Computed values

Q: What does VASP (PBE) give for Cd in the Ag matrix at +1 GPa and a temperature of 750 °C (remark: positive pressure is hydrostatic tension)?
A: The relaxation volume of the solute is 2.78 Å³, the jump attempt frequency is 1.68 THz, the solute diffusion activation energy is 1.25 eV and the log₁₀ solute diffusivity (cm²/s) is -8.312.